First-principles data

Task: estimate the a learned potential, quasi-harmonic to first order, at constant pressure, on a structure that the potential relaxed and DFT didn't result for Sc8CAs6 in Fm-3m, cubic.
Answer: heat capacity at constant pressure at 300 K by a learned potential 344 J/(mol K)

Q: What does a learned potential, quasi-harmonic to first order, at constant pressure, on a structure that the potential relaxed and DFT didn't give for ZrNb2O6 in P21/c, monoclinic?
A: The heat capacity at constant pressure at 300 K by a learned potential is 171.9 J/(mol K).

Task: estimate the a learned potential, quasi-harmonic to first order, at constant pressure, on a structure that the potential relaxed and DFT didn't result for CaMgNi4 in F-43m.
Answer: heat capacity at constant pressure at 300 K by a learned potential 142.2 J/(mol K)

Task: estimate the a learned potential, quasi-harmonic to first order, at constant pressure, without any electrons' part, on a structure that the potential relaxed and DFT didn't result for Al2GeTe in I-42d.
Answer: heat capacity at constant pressure at 300 K by a learned potential 90.4 J/(mol K)

Task: estimate the a learned potential, quasi-harmonic to first order, at constant pressure, without any electrons' part, on a structure that the potential relaxed and DFT didn't result for NiZnP2 in P-3m1, trigonal.
Answer: heat capacity at constant pressure at 300 K by a learned potential 94.0 J/(mol K)

Task: estimate the a learned potential, quasi-harmonic to first order, at constant pressure, on a structure that the potential relaxed and DFT didn't result for Lu2BeO4 in C2/m, monoclinic.
Answer: heat capacity at constant pressure at 300 K by a learned potential 135.1 J/(mol K)

Task: estimate the a learned potential, quasi-harmonic to first order, at constant pressure, on a structure that the potential relaxed and DFT didn't result for Cs2HgPdF6 in Fm-3m, cubic.
Answer: heat capacity at constant pressure at 300 K by a learned potential 234 J/(mol K)

Task: estimate the a learned potential, quasi-harmonic to first order, at constant pressure, without any electrons' part, on a structure that the potential relaxed and DFT didn't result for Cu4Cd2Zn in R-3, rhombohedral.
Answer: heat capacity at constant pressure at 300 K by a learned potential 174.3 J/(mol K)